Simulation summary

## Al4 Ni1 Ru2 (space group No. 166)
HSE results
unit cell volume (hexagonal axes, 21 atoms): 291.7 Å³